Computed values

Rb3AlF6 [I4/m] by PBEsol (remark: without LO-TO splitting) => highest zone-center phonon 552 cm⁻¹
BiMn3(BO3)4 [C2] by r²SCAN+U (remark: without LO-TO splitting) => highest zone-center phonon 1314 cm⁻¹
Rb3Cd2Cl7 [I4/mmm] by SevenNet-l3i5 (machine-learned potential) (remark: without LO-TO splitting) => highest zone-center phonon 220 cm⁻¹
tetragonal CoBaO2H [P4/mmm] by MACE-MPA-0 (machine-learned potential) (remark: without LO-TO splitting) => highest zone-center phonon 756 cm⁻¹